DFT results

SrCa2In2As4 [C2/m] / DFT (r2SCAN) / unit cell dimension a 14.39 angstrom / lattice parameter b 4.284 angstrom / lattice parameter c 10.98 angstrom / crystallographic density D$_x$ 4.410 g/cm³ / average nearest-neighbor distance 2.748 angstrom / interaxial angle β in the conventional cell 129.2 °
Y$_2$Pt$_4$AgAl$_3$ [P$\bar{4}$m2] / DFT (r2SCAN) / formation energy from the elements -1.0 eV atom⁻¹
Cs$_2$CaF$_4$ [I4/mmm] / DFT (r2SCAN) / mean Bader effective charge Q$_B$ of Cs 0.90 e / mean Bader effective charge Q$_B$ of Ca 1.66 e / mean Bader effective charge Q$_B$ of F -0.87 e
Ni$_2$Cu$_8$Zn [C2/m] / DFT (r2SCAN) / (ρλ)_max (worst transport axis) 8.28 ×10⁻¹⁶ Ω m²
SrO [P6$_3$mc] / DFT (PBEsol) / lowest ω$_{opt}$(Γ) (< 0 if imaginary) 47.43 cm-1 / mean clamped-ion dielectric constant 3.409 / polarization-averaged long-wavelength refractive index 1.846 / birefringence n$_∥$ − n$_⊥$ relative to the optic axis 0.015 [observed: SrO (Fm-3m): refractive index = 1.871 (at 589 nm); SrO (rocksalt, Fm-3m): electronic permittivity = 3.46]
YSiF7 [P21/c] / hybrid DFT (HSE06) / calculated E$_g$ (direct) 10.22 eV / calculated electronic band gap E$_g$ with SOC included 10.22 eV
CdZnGe2Bi4 [I-4], -3% biaxial strain in the (001) plane / DFT (PBEsol) / D(E) averaged from about 0.2 eV below to about 0.2 eV above E$_F$ 0.136 states/eV per atom / strain energy per atom 8.776 meV/atom / mean in-plane normal stress in the tension-positive convention -1.458 GPa
Hf$_3$ZrS$_8$ [R$\bar{3}$m], native Hf interstitial / r²SCAN+rVV10 with HSE06 band edges (remark: further charges may be stable) / charge-state transition level (+3/+2) referenced to the VBM 1.19 eV / charge-state transition level (+3/+2) under the CBM 0.51 eV / charge-state transition level (+2/+1) referenced to the VBM 1.37 eV / charge-state transition level (+2/+1) under the CBM 0.33 eV
Mg$_2$Al$_3$MoS$_8$ [R$\bar{3}$m] / DFT (r2SCAN) / formation energy from the elements -1.3 eV atom⁻¹
BaY$_2$PdSe$_4$ [Cmcm] / r²SCAN+rVV10 / mean Bader effective charge Q$_B$ of Ba 1.42 e / mean Bader effective charge Q$_B$ of Y 1.93 e / mean Bader effective charge Q$_B$ of Pd -0.28 e / mean Bader effective charge Q$_B$ of Se -1.25 e
In$_4$GaP$_2$As$_3$ [C2] / PET-MAD-S 1.6 (machine-learned potential) (remark: without LO-TO splitting) / highest optical phonon frequency at Γ 332 cm-1
LaRhTeO$_6$ [P$\bar{3}$1c], absolute temperature 600 K / DFT (r2SCAN) / cubic force at classical thermal amplitudes (% of harmonic) 19 / four-phonon percentage of the total scattering rate of heat-carrying phonons 7 / tunnelling contribution as a percentage of thermal conductivity 11
Li$_4$NpTa$_3$N$_8$ [R$\bar{3}$m] / DFT (r2SCAN) / net magnetic moment μ 0.1 μB per atom
Bi$_3$NF$_6$ [Pbcm] / DFT (r2SCAN) / electron density-of-states effective mass 1.0 m₀ / effective density of states in the conduction band at 300 K 2.6e+19 per cm³ / spacing of the two lowest CBs 0.00 eV / valence-band hole effective mass 1.1 m₀ / valence band DOS mass 5.5 m₀ / hole effective density of states (Nv) at 300 K 3.2e+20 per cm³
CaCo2Ge2 [I4/mmm] / DFT (r2SCAN) / Co 3d PDOS per atom integrated over occupied states 8.0 / Co 3d-band center vs. E$_F$ (occupied states) -1.87 eV / Ge 4s PDOS per atom integrated over occupied states 1.5 / Ge 4s-band center vs. E$_F$ (occupied states) -9.20 eV / Ge 4p PDOS per atom integrated over occupied states 3.3 / Ge 4p-band center vs. E$_F$ (occupied states) -3.40 eV
SrRh$_3$Cu$_2$ [P6/mmm] / DFT (r2SCAN) / unscreened Drude plasma frequency ħω_p 3.71 eV / lowest bare plasma energy over all polarisations 2.73 eV / lowest plasmon frequency 9.19 eV / −ε$_1$/ε$_2$ at 633 nm 0.57 / α$_s$ (opaque sample) 31 % / T$_{lum}$ (film thickness 10 nm) 21 %
YFI$_2$ [P6$_3$/mmc], -3% (11$\bar{2}$0) biaxial strain / HSE06+D3 / average volume per atom 27 Å³/atom
Pb2ZrTiO6 [Cc] / DFT (r2SCAN) / Ti 3d PDOS per atom integrated over occupied states 2.0 / barycentre of the filled part of the Ti 3d band referenced to the valence band edge E$_v$ -3.19 eV / O 2p PDOS per atom integrated over occupied states 4.9 / barycentre of the filled part of the O 2p band referenced to the valence band edge E$_v$ -2.38 eV
InGaSb$_2$ [P$\bar{4}$m2], [110], [001] shear strain component = +1.8% / SOGGA / lowest ω$_{opt}$(Γ) (< 0 if imaginary) 32.05 cm-1
La$_2$Se$_3$ [C2/m], cell parameters taken from Y$_2$Se$_3$ / DFT (r2SCAN) / average nearest-neighbor distance 2.884 angstrom / mean La-site bond distance (CN = 6) 2.912 angstrom
α-MgSO$_4$, Sc replacing Mg / r²SCAN with HSE06 band edges / zero-phonon transition energy for hole capture by the q = -1 defect 5.18 eV / d$_{FC}$ (hole capture, initial charge state -1) 2.71 eV / mean phonon energy ħω for hole capture at q = -1 51 meV / lower-bound estimate of the Huang–Rhys parameter S for hole trapping in charge state -1 53.1 / classical hole capture barrier (q = -1) 0.56 eV / emission peak energy for radiative hole capture in charge state -1 2.47 eV
PbH4Se [Cmcm] / r²SCAN+rVV10 / formation energy from the elements -0.2 eV atom⁻¹
FeVSbO$_6$ [P4$_2$nm], absolute temperature 600 K / r²SCAN+U / phonon frequency below which 50% of the heat is carried for a grain size of 100 nm 113 cm-1 / phonon frequency below which 90% of the heat is carried for a grain size of 100 nm 296 cm-1
YBiV$_2$O$_8$ [I$\bar{4}$m2] / r²SCAN+D3(BJ)-ATM / average volume per atom 14 Å³/atom